Computed values

Ti₁₆N₁₉ (Fmmm) | r2SCAN | volume of the unit cell: 3010 Å³ | number of formula units Z: 8
ordered Mg₀.₅Zn₀.₅Se (Pmc2₁) | r2SCAN | volume of the unit cell: 196.2 Å³ | number of atoms in the cell: 8 | volume per atom: 24.52 Å³